DFT results

compound & symmetry & case & functional & remark & result & experimental value \\
\hline
Ca2VN3 & No. 36 & - & r²SCAN & - & conduction-band effective mass 2.20 m_0 & - \\
Zn6VO4(PO4)3 & P1 & - & r²SCAN & - & mean atomic volume 13 Å^3/atom & - \\
C8H20N22O6 & P-1 & - & r2SCAN+rVV10 & - & electron effective mass for density of states calculations 11 m_0; 300 K effective density of conduction-band states NC 9.7e+20 cm⁻³; energy distance from the lowest conduction band to the next 0.04 eV; hole effective mass mp* 4.0 m_0; density of states effective mass of holes 7.8 m_0; VB effective density of states at room temperature 5.5e+20 cm⁻³ & - \\
Cu2MnGaS4 & No. 121 & - & r²SCAN & - & mean atomic volume 19 Å^3/atom & - \\
antifluorite Be2B & Fm-3m & - & BLYP & - & bulk modulus 142 GPa & bulk modulus 126 GPa (ceramic, ultrasonic velocity) \\
YOs2Si2 & No. 139 & - & r²SCAN & - & bulk resistivity times mean free path along the axis where the product is largest 14.2 ×10⁻¹⁶ Ω m² & - \\
AlW4S8 & No. 216 & - & HSE & - & max. abs. magnetic moment per W atom (within atomic spheres) 0.16 μ_B & - \\
NaMg2AlS4 & I-42m & - & HSE & without LO-TO splitting & highest-frequency Γ mode without LO–TO splitting 440 cm^-1 & - \\
Sc2NbGaC & No. 123 & - & HSE & - & calculated energy gap 0.0 eV & - \\
CdS/ZnSe0.4375Te0.5625 on InP(001) & - & - & HSE06 + SOC & - & conduction band lineup (ZnSe0.4375Te0.5625 measured from CdS) 0.947 eV; valence band lineup (CdS measured from ZnSe0.4375Te0.5625) -1.146 eV; calculated band gap of CdS 2.092 eV; calculated band gap of ZnSe0.4375Te0.5625 1.893 eV & - \\
CaRu2B2 & No. 15 & - & r²SCAN & - & Im ε_inter at ħω = 0.5 eV 64; Im ε_inter at ħω = 0.75 eV 34; Im ε_inter at ħω = 1 eV 23; Im ε_inter at ħω = 1.25 eV 19; Im ε_inter at ħω = 1.5 eV 18; Im ε_inter at ħω = 2 eV 15 & - \\
LiAc3V2O9 & No. 5 & - & r2SCAN+U & - & electron effective mass me* along the b direction 0.94 m_0; me* at 23° from the ab-plane normal 8.7 m_0 & - \\
ZnIn2Te4 & P-42m & electrons & r2SCAN + SOC & The undoped crystal's own electrons and holes change the coefficient by 10 μV/K or more up to 10¹⁸ per cm³ at 900 K, and the second set's often at heavier doping and lower temperature too. Those values hang on the gap, and on giving electrons and holes the same relaxation time. r2SCAN usually makes a gap too narrow. HSE06 gives these bands a gap of 1.23 eV & thermopower at room temperature for a doping level of 1e+18 cm⁻³ -403 μV/K; thermopower at room temperature for a doping level of 1e+19 cm⁻³ -218 μV/K; thermopower at room temperature for a doping level of 1e+20 cm⁻³ -79 μV/K & - \\
double perovskite Sr2CrOsO6 & No. 148 & - & r2SCAN+U & - & calculated energy gap 1.0 eV & - \\
C9H3Co2FO6 & C2/c & - & r2SCAN+rVV10 & - & main component Vzz of the EFG tensor at Co 10.4 ×10²¹ V/m²; cobalt electric field gradient (EFG) asymmetry parameter 0.41; size of the Co NMR quadrupolar coupling CQ 106 MHz; highest ν_NQR(Co) 22.3 MHz; main component Vzz of the EFG tensor at F 3.03 ×10²¹ V/m²; fluorine electric field gradient (EFG) asymmetry parameter 0.39 & - \\
zircon ScVO4 & - & electron transport & HSE06 + SOC & - & thermopower at 900 K for a doping level of 1e+18 cm⁻³ -649 μV/K; thermopower at 900 K for a doping level of 1e+19 cm⁻³ -451 μV/K; thermopower at 900 K for a doping level of 1e+20 cm⁻³ -258 μV/K; thermopower at 900 K for a doping level of 1e+21 cm⁻³ -96 μV/K & - \\